Formula	Symmetry	Case	Functional	Remark	Result
RhSi	#14	electrons	r²SCAN + SOC	The undoped crystal's own electrons and holes change the coefficient by 10 μV/K or more up to 10²¹ per cm³ at 300 K, up to 10²¹ at 600 K and up to 10²¹ at 900 K, and the second set's often at heavier doping and lower temperature too. Those values hang on the overlap, and on giving electrons and holes the same relaxation time. HSE06 gives these bands no gap	Seebeck coefficient S at T = 900 K and doping concentration 1e+18 cm⁻³ -20 μV/K; Seebeck coefficient S at T = 900 K and doping concentration 1e+19 cm⁻³ -21 μV/K; Seebeck coefficient S at T = 900 K and doping concentration 1e+20 cm⁻³ -26 μV/K; Seebeck coefficient S at T = 900 K and doping concentration 1e+21 cm⁻³ -61 μV/K
TiSe₅	#63	electrons	r²SCAN + SOC	The undoped crystal's own electrons and holes change the coefficient by 10 μV/K or more up to 10¹⁹ per cm³ at 300 K, up to 10²⁰ at 600 K and up to 10²⁰ at 900 K, and the second set's often at heavier doping and lower temperature too. Those values hang on the gap, and on giving electrons and holes the same relaxation time. r2SCAN usually makes a gap too narrow	Seebeck coefficient S at T = 900 K and doping concentration 1e+19 cm⁻³ -16 μV/K; Seebeck coefficient S at T = 900 K and doping concentration 1e+20 cm⁻³ -128 μV/K; Seebeck coefficient S at T = 900 K and doping concentration 1e+21 cm⁻³ -116 μV/K
MgAlON	Pca21	electrons	r²SCAN + SOC	-	Seebeck coefficient S at T = 900 K and doping concentration 1e+18 cm⁻³ -497 μV/K; Seebeck coefficient S at T = 900 K and doping concentration 1e+19 cm⁻³ -301 μV/K; Seebeck coefficient S at T = 900 K and doping concentration 1e+20 cm⁻³ -128 μV/K
SnZrMg₂O₆	#146	holes	r²SCAN + SOC	The holes are so heavy that they may hop rather than move in bands, which the calculation assumes	Seebeck coefficient S at T = 900 K and doping concentration 1e+18 cm⁻³ 919 μV/K; Seebeck coefficient S at T = 900 K and doping concentration 1e+19 cm⁻³ 721 μV/K; Seebeck coefficient S at T = 900 K and doping concentration 1e+20 cm⁻³ 523 μV/K; Seebeck coefficient S at T = 900 K and doping concentration 1e+21 cm⁻³ 324 μV/K